crystal, space group, method, result, expt.
EuIr2B2, Fddd, DFT-r2SCAN, ΔE_hull 0.0 meV per atom; E_coh 6.55 eV atom⁻¹; D(E_F) 0.36 per eV per atom; unrenormalised electronic heat capacity coefficient 4.25 mJ/(mol K²); D_calc 12.34 g/cm3; spin-orbit-corrected formation energy per atom -0.777 eV atom⁻¹, -
Ba4AsOTe, Cmcm, r2SCAN+rVV10, ΔE_hull 81 meV per atom; E_coh 4.32 eV atom⁻¹; D(E_F) 0.58 per eV per atom; unrenormalised electronic heat capacity coefficient 9.66 mJ/(mol K²); D_calc 5.37 g/cm3; spin-orbit-corrected formation energy per atom -1.848 eV atom⁻¹, -
Y4N2Se2S, C2/m, DFT-r2SCAN, "constant-volume heat capacity (Cv, 50 K) 49.5 J/(mol K); constant-volume heat capacity (Cv, 100 K) 116.1 J/(mol K); constant-volume heat capacity (Cv, 200 K) 174.6 J/(mol K); constant-volume heat capacity (Cv, 298 K) 197.1 J/(mol K); constant-volume heat capacity (Cv, 600 K) 216.0 J/(mol K); constant-volume heat capacity (Cv, 1000 K) 221.4 J/(mol K)", -
Ba2MgCu2, P4/mbm, DFT-r2SCAN, ΔE_hull 108 meV per atom; E_coh 2.68 eV atom⁻¹; D(E_F) 0.72 per eV per atom; unrenormalised electronic heat capacity coefficient 8.45 mJ/(mol K²); D_calc 4.62 g/cm3, -
TbAl3, R-3m, DFT-r2SCAN, ΔE_hull 15 meV per atom; D(E_F) 0.27 per eV per atom; unrenormalised electronic heat capacity coefficient 2.52 mJ/(mol K²); D_calc 5.17 g/cm3, TbAl3 (hexagonal): density 5.124 g/cm³ (X-ray density)
CrNiRh2, Pmmm, DFT-r2SCAN, ΔE_hull 63 meV per atom; E_coh 4.81 eV atom⁻¹; D(E_F) 1.13 per eV per atom; unrenormalised electronic heat capacity coefficient 10.64 mJ/(mol K²); D_calc 10.27 g/cm3, -
CrNi3Se2S2, Cmm2, PBEsol+DMFT, γ 32.256 mJ/(mol K²), -
YMg4Cu2, P4_2/mnm, DFT-r2SCAN, ΔE_hull 41 meV per atom; E_coh 2.78 eV atom⁻¹; D(E_F) 0.55 per eV per atom; unrenormalised electronic heat capacity coefficient 9.10 mJ/(mol K²); D_calc 3.67 g/cm3, -
ScBiAl2O6, R3, DFT-PBEsol, mean high-frequency relative permittivity 5.341; α_V/3 (300 K) 6.293 ×10⁻⁶ K⁻¹; heat-capacity-weighted average of the mode Grüneisen parameters at 300 K 1.038; molar heat capacity at constant pressure and 300 K 187.2 J/(mol K); 298.15 K entropy 170.1 J/(mol K); directionally averaged long-wavelength refractive index 2.311, -
Rb2Th2S5, Cmce, r2SCAN+rVV10, lattice vibrational entropy at 50 K 46.8 J/(mol K); lattice vibrational entropy at 100 K 126.0 J/(mol K); lattice vibrational entropy at 200 K 247.5 J/(mol K); lattice vibrational entropy at 298 K 329.4 J/(mol K); lattice vibrational entropy at 600 K 481.5 J/(mol K); lattice vibrational entropy at 1000 K 594.9 J/(mol K), -
Ir3Co5, Pmm2, PBEsol+DMFT, γ 75.424 mJ/(mol K²), -
CrNiRhPt, Pmmm, DFT-r2SCAN, ΔE_hull 41 meV per atom; E_coh 5.01 eV atom⁻¹; D(E_F) 1.05 per eV per atom; unrenormalised electronic heat capacity coefficient 9.92 mJ/(mol K²); D_calc 12.79 g/cm3; spin-orbit-corrected formation energy per atom -0.197 eV atom⁻¹, -